DFT results

At the r2SCAN+rVV10 level, ordered InAs$_{0.5}$P$_{0.5}$ [#115] shows a highest mode slope of 6.8 cm-1/GPa, a highest mode Gruneisen parameter of 1.48, a least Gruneisen parameter of modes from 50 cm-1 of -1.9 and a bulk modulus of 65 GPa.